Task: estimate the r2SCAN, quasi-harmonic to first order, at constant pressure, with the electrons' part, if any result for CuAg8 (I4/mmm).
Answer: r2SCAN isobaric heat capacity at 300 K 230.4 J/(mol K)

Q: What does r2SCAN, quasi-harmonic to first order, at constant pressure, with the electrons' part, if any give for Pb3GeO8 (Immm)?
A: The r2SCAN isobaric heat capacity at 300 K is 240 J/(mol K).

Q: What does r2SCAN, quasi-harmonic to first order, at constant pressure, with the electrons' part, if any give for Li3Ag2F4 (P-3m1)?
A: The r2SCAN isobaric heat capacity at 300 K is 208.8 J/(mol K).

Q: What does r2SCAN+rVV10, quasi-harmonic to first order, at constant pressure, with the electrons' part, if any give for Be3PoTe2 (P3m1)?
A: The r2SCAN isobaric heat capacity at 300 K is 126.6 J/(mol K).

Q: What does r2SCAN, quasi-harmonic to first order, at constant pressure, with the electrons' part, if any give for Ca4Ta2O9 (P-3c1)?
A: The r2SCAN isobaric heat capacity at 300 K is 296 J/(mol K).

Task: estimate the r2SCAN, quasi-harmonic to first order, at constant pressure, with the electrons' part, if any result for MAB phase Mn2AlB2 (Cmmm).
Answer: r2SCAN isobaric heat capacity at 300 K 95.5 J/(mol K)

Q: What does r2SCAN, quasi-harmonic to first order, at constant pressure, with the electrons' part, if any give for Zr2SnC MAX phase (P63/mmc)?
A: The r2SCAN isobaric heat capacity at 300 K is 87.6 J/(mol K).

Task: estimate the r2SCAN+rVV10, quasi-harmonic to first order, at constant pressure, with the electrons' part, if any result for K6ZnBi5 (Pmmn).
Answer: r2SCAN isobaric heat capacity at 300 K 305 J/(mol K)

Q: What does r2SCAN, quasi-harmonic to first order, at constant pressure, with the electrons' part, if any give for Y3AlO6 (Cmc21)?
A: The r2SCAN isobaric heat capacity at 300 K is 193 J/(mol K).

Q: What does r2SCAN+rVV10, quasi-harmonic to first order, at constant pressure, with the electrons' part, if any give for Th3P4-type La3Se4?
A: The r2SCAN isobaric heat capacity at 300 K is 178.5 J/(mol K).

As measured, MgS (Fm-3m) has a heat capacity of 45.6 J/(mol K) (298 K).
Task: estimate the r2SCAN+rVV10, quasi-harmonic to first order, at constant pressure, with the electrons' part, if any result for zinc-blende MgS.
Answer: r2SCAN isobaric heat capacity at 300 K 43.8 J/(mol K)

Task: estimate the r2SCAN, quasi-harmonic to first order, at constant pressure, with the electrons' part, if any result for Ni2Ir (Cmcm).
Answer: r2SCAN isobaric heat capacity at 300 K 74.1 J/(mol K)

Measurements on NaCl (Fm-3m) find a heat capacity of 50.5 J/(mol K) (298 K).
Task: estimate the r2SCAN+rVV10, quasi-harmonic to first order, at constant pressure, with the electrons' part, if any result for NaCl.
Answer: r2SCAN isobaric heat capacity at 300 K 49.8 J/(mol K)

Task: estimate the r2SCAN, quasi-harmonic to first order, at constant pressure, with the electrons' part, if any result for Cu2AlS3 (Cc).
Answer: r2SCAN isobaric heat capacity at 300 K 135.6 J/(mol K)

Q: What does r2SCAN, quasi-harmonic to first order, at constant pressure, with the electrons' part, if any give for La2Al2Si3 (C2/m)?
A: The r2SCAN isobaric heat capacity at 300 K is 163.1 J/(mol K).

Q: What does r2SCAN, quasi-harmonic to first order, at constant pressure, with the electrons' part, if any give for MgVO3 (Cmcm)?
A: The r2SCAN isobaric heat capacity at 300 K is 90.0 J/(mol K).